DFT results

At the DFT-r2SCAN level, cubic Ga2Ti3N in P4_132 shows a unit cell volume (Z = 4) of 319.2 Å³ and a volume per atom of 13.30 Å³.

According to DFT-r2SCAN, tetragonal MoCuRbS4 in I-4 has a unit cell volume (14 atoms) of 361.1 Å³ and a volume per atom of 25.79 Å³.

According to DFT-r2SCAN, rhombohedral Be3CuMnZr in R3m has a unit cell volume (hexagonal axes) of 211.1 Å³ and a number of atoms in the cell of 18.

At the DFT-HSE06 level, trigonal Sc5YN6 in P-3m1 shows a unit cell volume (12 atoms) of 141.9 Å³.

According to r2SCAN+rVV10, orthorhombic InCu2CsTe3 in Ama2 has a unit cell volume of 874.7 Å³ and a number of formula units Z of 4.

According to DFT-r2SCAN, tetragonal AlLiGe2N4 in I-42m has a unit cell volume of 169.8 Å³ and a number of formula units Z of 2.

According to MACE-MPA-0 (machine-learned potential), rhombohedral Hg2PCl in R3m has a unit cell volume (hexagonal axes) of 352.2 Å³ and a number of formula units Z of 3.

According to DFT-r2SCAN, trigonal Al2La6GeS14 in P3 has a unit cell volume of 544.2 Å³, a number of formula units Z of 1 and a volume per atom of 23.66 Å³.

At the DFT-PBEsol level, monoclinic Co4B3 in C2/c shows a unit cell volume (Z = 4) of 224.7 Å³.

At the DFT-PBE level, LaAuIn in P-62m shows a unit cell volume of 233.1 Å³ and a number of atoms in the cell of 9.

According to OFR2, orthorhombic ZnHg3SeSTe2 in Amm2 has a unit cell volume of 466.4 Å³ and a number of atoms in the cell of 16.

At the DFT-r2SCAN level, tetragonal TlPd9Ti2 in P4/mmm shows a unit cell volume (12 atoms) of 184.4 Å³.

According to PET-OMAD-S+D3(BJ) (machine-learned potential), orthorhombic Zn5SSe2Te2 in Imm2 has a unit cell volume of 461.3 Å³ and a number of formula units Z of 2.

According to SevenNet-l3i5 (machine-learned potential), tetragonal dichromium carbide (Cr2C) in I4/mcm has a unit cell volume of 108.1 Å³, a number of formula units Z of 4 and a volume per atom of 9.007 Å³.

According to DFT-r2SCAN, Nb2O3 in R-3 has a unit cell volume (hexagonal axes, 60 atoms) of 819.0 Å³.

At the rVV10 level, triclinic C8H6N2O2Se4 in P-1 shows a unit cell volume (Z = 1) of 287.3 Å³.

At the EAM (force field) level, rhombohedral CuAl in R-3m shows a unit cell volume (hexagonal axes) of 77.90 Å³, a number of atoms in the cell of 6 and a volume per atom of 12.98 Å³.

At the MACE-MPA-0 (machine-learned potential) level, monoclinic ZnMg2O3 in C2/c shows a unit cell volume of 235.4 Å³, a number of formula units Z of 4 and a volume per atom of 9.806 Å³.

At the DFT-PBE level, tetragonal NiCoB2 in I4_1md shows a unit cell volume (16 atoms) of 127.2 Å³ and a volume per atom of 7.950 Å³.

According to DFT-HSE06, trigonal Zn3Hg3Se5Te in P3m1 has a unit cell volume (Z = 1) of 327.0 Å³.

At the DFT-PBEsol level, tetragonal AlBP2 in P-4m2 shows a unit cell volume (Z = 1) of 62.73 Å³.

According to PET-OMAD-S (machine-learned potential), tetragonal tungsten triselenide (WSe3) in P-42_1m (remark: doubtful: it relaxed to a cell whose proportions differ from the given one's by over 8%) has a unit cell volume (Z = 4) of 560.3 Å³.

At the rev-vdW-DF2 level, rhombohedral TiAl2Te4 in R3m shows a unit cell volume (hexagonal axes) of 607.5 Å³ and a number of formula units Z of 3.

At the DFT-r2SCAN level, cubic titanium trialuminide shows a unit cell volume (4 atoms) of 61.90 Å³.

According to SevenNet-0 (machine-learned potential), rhombohedral ZnK2Cs2P2 in R-3m has a unit cell volume (hexagonal axes) of 871.8 Å³, a number of formula units Z of 3 and a volume per atom of 41.51 Å³.

At the DFT-r2SCAN level, ErPdBi in F-43m shows a unit cell volume (Z = 4) of 297.0 Å³.

At the r2SCAN+rVV10 level, orthorhombic Mo2Tl2O7 in Cmce shows a unit cell volume (Z = 8) of 1536 Å³.

At the r2SCAN+U level, Na2Mn2Si2O7 in P21/c shows a unit cell volume of 666.1 Å³ and a number of atoms in the cell of 52.

At the DFT-r2SCAN level, Ca5Y4Ge10 in Amm2 shows a unit cell volume (38 atoms) of 889.6 Å³.

At the DFT (LDA) level, chalcopyrite AIS shows a unit cell volume of 372.9 Å³ and a number of atoms in the cell of 16.

According to PET-MAD-S 1.6 (machine-learned potential), orthorhombic ZnSrF4 in Cmc2_1 has a unit cell volume (Z = 4) of 328.0 Å³ and a volume per atom of 13.67 Å³.

At the DFT-r2SCAN level, BiBO3 in R-3c shows a unit cell volume (hexagonal axes, 30 atoms) of 391.2 Å³.